Crystal & Symmetry & Theory & Result \\
\hline
B6Hf3Nb2 & Cmmm & r²SCAN & occupation n_5d per Hf atom 3.0; band center ε_5d − EF of occupied Hf states -2.89 eV; occupation n_4d per Nb atom 4.1; band center ε_4d − EF of occupied Nb states -2.54 eV; occupation n_2p per B atom 2.5; band center ε_2p − EF of occupied B states -4.05 eV \\
Rb3Ac3PuO8 & R-3m & r²SCAN+U & occupation n_6d per Pu atom 1.4; occupied Pu 6d band center relative to the valence band maximum -2.84 eV; occupation n_5f per Pu atom 4.8; occupied Pu 5f band center relative to the valence band maximum -1.28 eV; occupation n_2p per O atom 4.8; occupied O 2p band center relative to the valence band maximum -2.14 eV \\
Nb2TaZn & P4mm & r²SCAN & occupation n_5d per Ta atom 4.1; band center ε_5d − EF of occupied Ta states -1.89 eV; occupation n_4d per Nb atom 4.4; band center ε_4d − EF of occupied Nb states -1.83 eV; occupation n_3d per Zn atom 9.9; band center ε_3d − EF of occupied Zn states -7.20 eV \\
LaP2Rh5 & Immm & r²SCAN & occupation n_3p per P atom 3.3; band center ε_3p − EF of occupied P states -5.33 eV \\
Sc3NiPd2Sn3 & P-62m & r²SCAN & occupation n_5s per Sn atom 1.4; band center ε_5s − EF of occupied Sn states -8.10 eV; occupation n_5p per Sn atom 3.1; band center ε_5p − EF of occupied Sn states -3.35 eV \\
Ca4Zn3Sn & R-3m & r²SCAN & occupation n_3d per Zn atom 10; band center ε_3d − EF of occupied Zn states -7.21 eV; occupation n_5s per Sn atom 1.7; band center ε_5s − EF of occupied Sn states -7.18 eV; occupation n_5p per Sn atom 4.2; band center ε_5p − EF of occupied Sn states -1.72 eV \\
CrPd2Pt5 & I4/mmm & r²SCAN & occupation n_3d per Cr atom 4.8; band center ε_3d − EF of occupied Cr states -2.23 eV; occupation n_4d per Pd atom 9.3; band center ε_4d − EF of occupied Pd states -2.68 eV; occupation n_5d per Pt atom 8.9; band center ε_5d − EF of occupied Pt states -3.52 eV \\
La2Ag4ZnAl3 & P-4m2 & r²SCAN & occupation n_5d per La atom 2.2; band center ε_5d − EF of occupied La states -1.92 eV; occupation n_4f per La atom 0.1; band center ε_4f − EF of occupied La states -1.53 eV; occupation n_4d per Ag atom 9.7; band center ε_4d − EF of occupied Ag states -5.37 eV \\
Ce2Na3S6Y & C2/m & r²SCAN & occupation n_5d per Ce atom 1.7; occupation n_4f per Ce atom 1.2; occupied Ce 4f band center relative to the valence band maximum -0.36 eV; occupation n_4d per Y atom 1.7; occupation n_3p per S atom 4.9; occupied S 3p band center relative to the valence band maximum -3.24 eV \\
Ba2CuGa3Sn4 & P-4m2 & r²SCAN & occupation n_5p per Ba atom 6.0; band center ε_5p − EF of occupied Ba states -14.17 eV; occupation n_3d per Cu atom 9.8; band center ε_3d − EF of occupied Cu states -2.80 eV; occupation n_4s per Ga atom 1.2; band center ε_4s − EF of occupied Ga states -6.65 eV \\
Gd2HfS5 & Pnma & r²SCAN & occupation n_5d per Gd atom 1.8; occupation n_4f per Gd atom 7.1; occupied Gd 4f band center relative to the valence band maximum -4.78 eV; occupation n_5d per Hf atom 2.6; occupation n_3p per S atom 4.7; occupied S 3p band center relative to the valence band maximum -2.57 eV \\
NiSb2Y2 & P6_3/mmc & r²SCAN & occupation n_4d per Y atom 2.0; occupation n_3d per Ni atom 9.0; band center ε_3d − EF of occupied Ni states -1.51 eV; occupation n_5s per Sb atom 1.5; band center ε_5s − EF of occupied Sb states -9.72 eV; occupation n_5p per Sb atom 3.9 \\
La2MgMnO8Sr2 & P4/mmm & r²SCAN+U & occupation n_2p per O atom 5.1; occupied O 2p band center relative to the valence band maximum -1.89 eV \\
AlGe4La2Pd3 & P-4m2 & r²SCAN & occupation n_5d per La atom 2.1; band center ε_5d − EF of occupied La states -2.63 eV; occupation n_4f per La atom 0.2; band center ε_4f − EF of occupied La states -1.85 eV; occupation n_4d per Pd atom 9.2; band center ε_4d − EF of occupied Pd states -3.70 eV \\
GaO8Si3Tl & P-1 & r²SCAN & occupation n_6s per Tl atom 1.9; occupied Tl 6s band center relative to the valence band maximum -1.98 eV; occupation n_6p per Tl atom 0.4; occupied Tl 6p band center relative to the valence band maximum -2.29 eV; occupation n_4s per Ga atom 0.5; occupied Ga 4s band center relative to the valence band maximum -6.25 eV \\
PdPt6Sb & P4/mmm & r²SCAN & occupation n_4d per Pd atom 9.3; band center ε_4d − EF of occupied Pd states -2.57 eV; occupation n_5d per Pt atom 9.0; band center ε_5d − EF of occupied Pt states -3.30 eV; occupation n_5s per Sb atom 1.6; band center ε_5s − EF of occupied Sb states -10.48 eV \\
Be2Se3Zn & Cc & r²SCAN & occupation n_3d per Zn atom 10; occupied Zn 3d band center relative to the valence band maximum -6.38 eV; occupation n_4p per Se atom 4.6; occupied Se 4p band center relative to the valence band maximum -2.67 eV \\
Ba2NiP3 & P21/c & r²SCAN & occupation n_5p per Ba atom 6.0; band center ε_5p − EF of occupied Ba states -13.69 eV; occupation n_3d per Ni atom 9.0; band center ε_3d − EF of occupied Ni states -1.82 eV; occupation n_3p per P atom 4.1; band center ε_3p − EF of occupied P states -3.41 eV \\
Cu7Zn4Ga & P-1 & r²SCAN & occupation n_4p per Ga atom 3.1; band center ε_4p − EF of occupied Ga states -4.11 eV \\
InBr2 & Pnna & r²SCAN+rVV10 & occupation n_5s per In atom 1.4; occupied In 5s band center relative to the valence band maximum -3.31 eV; occupation n_5p per In atom 1.1; occupation n_4p per Br atom 5.3; occupied Br 4p band center relative to the valence band maximum -2.32 eV \\
Cr2Te4V & C2/m & r²SCAN & occupation n_5p per Te atom 4.5; band center ε_5p − EF of occupied Te states -3.18 eV \\
Rh3IrCu & P-1 & r²SCAN & occupation n_4d per Rh atom 8.2; band center ε_4d − EF of occupied Rh states -2.99 eV; occupation n_5d per Ir atom 7.8; band center ε_5d − EF of occupied Ir states -3.69 eV; occupation n_3d per Cu atom 9.7; band center ε_3d − EF of occupied Cu states -2.74 eV \\
CrVO3 & P1 & r²SCAN+U & occupation n_3d per Cr atom 4.1; occupied Cr 3d band center relative to the valence band maximum -3.18 eV; occupation n_3d per V atom 3.1; occupied V 3d band center relative to the valence band maximum -2.49 eV; occupation n_2p per O atom 5.0; occupied O 2p band center relative to the valence band maximum -4.65 eV \\
AlHf5 & Cmmm & r²SCAN & occupation n_5d per Hf atom 3.1; band center ε_5d − EF of occupied Hf states -1.68 eV; occupation n_3p per Al atom 2.5; band center ε_3p − EF of occupied Al states -2.55 eV \\
ErLiS2 & R-3m & r²SCAN & occupation n_5d per Er atom 1.8; occupation n_3p per S atom 4.9; occupied S 3p band center relative to the valence band maximum -1.84 eV \\
Zn3InSb3 & R-3 & r²SCAN+rVV10 & occupation n_3d per Zn atom 10; band center ε_3d − EF of occupied Zn states -7.49 eV; occupation n_5s per In atom 1.4; band center ε_5s − EF of occupied In states -4.95 eV; occupation n_5p per In atom 1.7; occupation n_5s per Sb atom 1.7 \\
F13Nb2 & P-1 & r²SCAN+rVV10 & occupation n_4d per Nb atom 2.2; occupied Nb 4d band center relative to the valence band maximum -3.96 eV; occupation n_2p per F atom 5.3; occupied F 2p band center relative to the valence band maximum -2.51 eV \\
Ba2GaPtRh & P4/nmm & r²SCAN & occupation n_4s per Ga atom 1.4; band center ε_4s − EF of occupied Ga states -6.27 eV; occupation n_4p per Ga atom 2.4; band center ε_4p − EF of occupied Ga states -2.18 eV \\
CoZr2 & C2/m & r²SCAN & occupation n_4d per Zr atom 3.1; band center ε_4d − EF of occupied Zr states -1.89 eV; occupation n_3d per Co atom 7.9; band center ε_3d − EF of occupied Co states -2.01 eV \\
CrCuHfS4 & Cm & r²SCAN & occupation n_3d per Cu atom 9.7; occupied Cu 3d band center relative to the valence band maximum -1.81 eV; occupation n_3d per Cr atom 4.7; occupied Cr 3d band center relative to the valence band maximum -2.49 eV; occupation n_5d per Hf atom 2.6; occupation n_3p per S atom 4.7 \\
LaY3Pt2 & Pmc21 & r²SCAN & occupation n_5d per Pt atom 8.9; band center ε_5d − EF of occupied Pt states -3.56 eV \\
AgSn3Y5 & P6_3/mcm & r²SCAN & occupation n_5p per Sn atom 3.2; band center ε_5p − EF of occupied Sn states -2.12 eV \\